| Crystal | Symmetry | experimental value | Functional | Enthalpy of fusion from a DFT-corrected potential [kJ/mol] | Solid-to-liquid volume change predicted by a DFT-corrected ML potential [%] | Melting point [K] |
|---|---|---|---|---|---|---|
| pyrochlore gadolinium hafnate (Gd2Hf2O7) | - | melting point 2713 K (pyrochlore, congruent) | PET-OMat corrected by r2SCAN, by thermodynamic integration | 224 | 5.3 | 2460 |
| NbN | Fm-3m | melting point 2573 K (cubic (A1)) | PET-MAD corrected by r2SCAN, by thermodynamic integration | 81.6 | 19.0 | 3008 |
| Zr₅BN₄ | I4/m, tetragonal | - | PET-MAD corrected by r2SCAN, by thermodynamic integration | 582 | 17.9 | 3121 |